Computed values

According to r²SCAN, niobium diboride [No. 141] has a unit cell volume of 110.5 Å³ and a number of atoms in the cell of 12.
According to GGA-PBEsol, Al3Se4 [No. 215] has a volume of the unit cell (7 atoms) of 167.2 Å³ and a volume per atom of 23.88 Å³.
At the r2SCAN+D3(BJ) level, Sn2GaAlZn4Ba2 [No. 38] shows a unit-cell volume of 468.8 Å³ and a number of atoms in the cell of 20.
According to GGA-PBEsol, SrLaAg2Sb2 [P-3m1] has a unit cell volume of 160.4 Å³ and a number of atoms in the cell of 6.
According to r²SCAN, Al2GaFe [No. 136] has a cell volume (Z = 4) of 245.1 Å³.
At the r²SCAN level, Sc6Bi5Te [C2/m] shows a conventional cell volume of 644.6 Å³ and a number of formula units Z of 2.
At the GGA-PBE level, BiHgLi2 [No. 216] shows a cell volume V (16 atoms) of 371.3 Å³ and a volume per atom of 23.21 Å³.
At the GGA-PBE level, Sr4Pd8As4BiSbP2 [No. 107] shows a unit-cell volume of 842.3 Å³, a number of formula units Z of 2 and a volume per atom of 21.06 Å³.
According to PET-OMat-S (machine-learned potential), CuBS2 [I-42d] has a volume of the conventional unit cell of 227.1 Å³ and a number of atoms in the cell of 16.
According to r²SCAN, NaLa6Hf10Se6S20 [C2/m] has a volume of the unit cell (Z = 2) of 2047 Å³ and a volume per atom of 23.80 Å³.
According to PET-OMat-S+D3(BJ) (machine-learned potential), ZrLi2SeO6 [No. 146] has a unit cell volume (hexagonal axes) of 299.4 Å³ and a number of atoms in the cell of 30.
According to MS0, Sn2HfCa3N6 [No. 12] has a unit cell volume (Z = 2) of 315.9 Å³ and a volume per atom of 13.16 Å³.
At the HISS+SOC level, Hg2Mg2SSe3 [No. 156] shows a unit cell volume of 211.8 Å³ and a number of formula units Z of 1.
At the r²SCAN level, HgAuCs [No. 62] shows a unit cell volume of 394.3 Å³, a number of atoms in the cell of 12 and a volume per atom of 32.86 Å³.
According to PET-OMAD-S (machine-learned potential), InN [F-43m] has a volume of the unit cell (8 atoms) of 124.3 Å³.
At the r²SCAN level, TaLaN2S [No. 99] shows a cell volume V of 90.00 Å³, a number of formula units Z of 1 and a volume per atom of 18.00 Å³.
According to r²SCAN, Mo2YLaN6 [No. 1] has a conventional cell volume of 502.8 Å³, a number of formula units Z of 3 and a volume per atom of 16.76 Å³.
At the SevenNet-l3i5 (machine-learned potential) level, cubic perovskite PbMoO3 [Pm-3m] shows a cell volume of 69.02 Å³, a number of formula units Z of 1 and a volume per atom of 13.80 Å³.
According to PET-MAD-S 1.6 (machine-learned potential), half-Heusler LiAlSn [F-43m] has a volume of the unit cell of 264.5 Å³ and a number of atoms in the cell of 12.
According to PET-OMat-S (machine-learned potential), CuPt [No. 198] has a volume of the conventional unit cell (8 atoms) of 113.3 Å³ and a volume per atom of 14.16 Å³.
At the GGA-PBEsol level, Nb2GaAlO8 [No. 8] shows a unit cell volume of 290.5 Å³ and a number of formula units Z of 2.
According to r²SCAN, niobia [No. 51] has a volume of the conventional unit cell (14 atoms) of 174.8 Å³ and a volume per atom of 12.48 Å³.
At the GGA-PBEsol level, caesium hexafluorosilicate [No. 225] shows a unit cell volume (36 atoms) of 693.4 Å³ and a volume per atom of 19.26 Å³.
According to r²SCAN, technetium mononitride [No. 127] has a unit cell volume of 130.8 Å³, a number of formula units Z of 6 and a volume per atom of 10.90 Å³.
At the SevenNet-0 (machine-learned potential) level, Rh2Co [No. 225] shows a conventional cell volume (Z = 4) of 178.6 Å³.
According to GGA-PBE, Cu3Ba2O4Br2 [No. 139] has a unit-cell volume (22 atoms) of 471.2 Å³.
According to rev-vdW-DF2, ScICl [No. 1] has a unit cell volume of 341.5 Å³, a number of formula units Z of 4 and a volume per atom of 28.46 Å³.
According to AM05, InZn2CuSr [No. 44] has a cell volume V of 206.5 Å³ and a number of atoms in the cell of 10.
According to GGA-PBEsol, Pt2FeNb [No. 123] has a unit cell volume (4 atoms) of 57.11 Å³ and a volume per atom of 14.28 Å³.
At the rev-vdW-DF2 level, InSH [No. 6] shows a unit cell volume (Z = 2) of 136.7 Å³.
At the r²SCAN level, RbNbO8P2 [No. 14] shows a cell volume V (Z = 4) of 748.3 Å³ and a volume per atom of 15.59 Å³.
According to r2SCANh, BiCu4Al3S8O32 [No. 12] has a unit cell volume of 1266 Å³, a number of formula units Z of 2 and a volume per atom of 13.19 Å³.